With DFT (r2SCAN), we obtain for RbSrPdF6 in Imma, no. 74 a mean electron effective mass of 3.70 electron masses.